Calculated properties

C6H10NO5P (P-1)
functional: r²SCAN+rVV10
valence-band hole effective mass at an angle of 11° to a: 5.2 m0
mh* (14° from b*): 12 m0
hole effective mass mh* at 11° from the (001) normal: 18 m0

C20H14CuN10O14S4 (P-1)
functional: r²SCAN+rVV10
hole effective mass mh* at 12° from [010]: 4.7 m0
mh* (12° from a*): 15 m0
hole effective mass mh* at 4° from the (001) normal: 32 m0

Ca2La2CuTi3O12 (P4/mmm)
functional: r²SCAN
basal-plane hole effective mass: 0.42 m0

magnesium niobate (P2_1/c)
functional: r²SCAN
hole effective mass mh* at 4° from the (001) normal: 3.5 m0
valence-band hole effective mass at an angle of 4° to a: 5.8 m0
b-axis hole mass mh,b: 7.3 m0

Co2O(AsO4) (Pnnm)
functional: r²SCAN+U
b-axis hole mass mh,b: 0.42 m0
mh* (∥ c): 6.4 m0
m*h,a: 44 m0

ScTaCo2Sb2 (Pmn2_1)
functional: r²SCAN
m*h,a: 0.56 m0
mh* (∥ c): 1.1 m0

CsNaB2Br8 (P-3)
functional: r²SCAN+rVV10
basal-plane hole effective mass: 8.2 m0
mh* (∥ c): 3.8 m0

CuFe2Cl6 (Cc)
functional: r²SCAN+U+rVV10
mh* (2° from a*): 13 m0
b-axis hole mass mh,b: 13 m0
valence-band hole effective mass at an angle of 2° to c: 36 m0

Ca3Ga2O6 (I4/mmm)
functional: r²SCAN
basal-plane hole effective mass: 0.78 m0

Cs6CdF8 (R-3)
functional: r²SCAN
basal-plane hole effective mass: 23 m0
mh* (∥ c): 34 m0

CeOBr2 (P63/mmc)
functional: r²SCAN+rVV10
basal-plane hole effective mass: 2.0 m0
mh* (∥ c): 1.3 m0

BiCdSe2Br (C2/m)
functional: r²SCAN+rVV10
b-axis hole mass mh,b: 0.56 m0
m*h,a: 0.74 m0
mh* (∥ c): 1.5 m0

Sm4HoN5 (I4)
functional: r²SCAN
basal-plane hole effective mass: 0.54 m0
mh* (∥ c): 0.52 m0

C11H10N4O3S2 (P-1)
functional: r²SCAN+rVV10
valence-band hole effective mass at an angle of 16° to a: 5.2 m0
effective hole mass 21° away from the [110] direction: 18 m0

dysprosium cobaltite (Pnma)
functional: r²SCAN+U
b-axis hole mass mh,b: 5.2 m0
m*h,a: 5.4 m0
mh* (∥ c): 9.4 m0

K2Ho2US6 (C2/m)
functional: r²SCAN+rVV10
b-axis hole mass mh,b: 35 m0

dicesium uranyl tetrachloride (C2/m)
functional: r²SCAN+rVV10
hole effective mass mh* at 28° from the (001) normal: 3.9 m0
effective hole mass 5° away from the [10−1] direction: 9.7 m0
b-axis hole mass mh,b: 30 m0

KAgLaCl5 (C2/c)
functional: r²SCAN+rVV10
mh* (7° from a*): 8.3 m0
b-axis hole mass mh,b: 12 m0
valence-band hole effective mass at an angle of 7° to c: 25 m0

KTlCdGeTe4 (I222)
functional: r²SCAN+rVV10
b-axis hole mass mh,b: 0.37 m0
m*h,a: 1.6 m0
mh* (∥ c): 2.7 m0

Ba2AgF6 (Cmce)
functional: r²SCAN
mh* (∥ c): 2.5 m0
b-axis hole mass mh,b: 2.7 m0

RhF3 (Cmc21)
functional: r²SCAN
m*h,a: 2.4 m0
mh* (∥ c): 7.4 m0
b-axis hole mass mh,b: 12 m0

MgSnTe2 (P3m1)
functional: r²SCAN+rVV10
basal-plane hole effective mass: 0.66 m0
mh* (∥ c): 0.65 m0

C14H10Cl4Fe2N8 (P2_1/c)
functional: r²SCAN+rVV10
mh* (∥ c): 9.5 m0

K3AgCo2F9 (C2/m)
functional: r²SCAN+U
effective hole mass 6° away from the [10−1] direction: 6.7 m0
b-axis hole mass mh,b: 18 m0
effective hole mass 14° away from the [101] direction: 21 m0